{"compound": "Au2 Pt1(001) surface", "space_group": "I4/mmm", "method": "the study of adsorption in HSE06+D4 (starting from r²SCAN's structures)", "energy change on hydrogen adsorption using the HSE06 hybrid functional with Grimme's D4 dispersion [eV]": -0.116, "CO adsorption energy (HSE06+D4) [eV]": -0.78, "ΔΔE_ads(H − CO) with the D4-corrected HSE06 hybrid functional [eV]": 0.66}
{"compound": "Cu7 S4(100) surface", "space_group": "P-43m", "method": "the study of adsorption in HSE06+D4 (starting from r²SCAN's structures)", "energy change on hydrogen adsorption using the HSE06 hybrid functional with Grimme's D4 dispersion [eV]": -0.54}